Task: estimate the r²SCAN result for LiAlP2S6 (space group #15).
Answer: average electronic permittivity ε_el 4.90, isotropic average of the static dielectric tensor 7.9, average polar phonon energy 47 meV and mean phonon energy 36 meV

Task: estimate the r2SCAN+rVV10 and r2SCAN result for Tl2HgGeTe4 (space group #121).
Answer: average electronic permittivity ε_el 14.04

Q: What does r²SCAN give for SrSnTa2O7 (space group I-4m2)?
A: The average electronic permittivity ε_el is 5.05.

Task: estimate the r²SCAN result for Ba(BF4)(PF6) (space group #189).
Answer: average electronic permittivity ε_el 1.85

Q: What does r²SCAN give for BiSc3(BO3)4 (space group #155)?
A: The average electronic permittivity ε_el is 3.83.